Simulation summary

With r²SCAN+rVV10, we obtain for ordered W0.75Mo0.25S2 (Imm2) (under 8 GPa) (remark: doubtful) a m_e* of 0.47 m_0.
With DFT (r2SCAN), we obtain for Br4CsOV (C2) (remark: doubtful) a m_e* of 3.33 m_0.
Calculations on As2IrRhTi2 (Pm) with DFT (r2SCAN) yield a m_e* of 0.68 m_0.
Calculations on LaO(OH) (P21/m) with DFT (r2SCAN) yield a m_e* of 0.59 m_0.